With r2SCAN, with independent particles, we obtain for Ru2Al3 (P-3m1) a film's extinction coefficient k at 193 nm of 1.59, a film's refractive index n at 193 nm of 2.20 and a thickness for an optical density of 3 at 193 nm of 66 nm.

With r2SCAN, we obtain for Sc2AuZn16 (R3m, no. 160) an interband ε2 (3 eV) of 25 and an interband ε2 (5 eV) of 5.2.

Calculations on HgMoCl5 (P-1, no. 2) with r2SCAN+U+rVV10 yield an effective density of valence states at 300 K of 1.1e+20 per cm³, a distance to the next valence band of its spin of 0.09 eV and a distance to the valence top of the other spin of 0.03 eV.

Calculations on AuAlZn (P4/mmm, no. 123) (SL with (m, n) = (4, 4)) with r2SCAN yield a calculated band gap of 0.00 eV.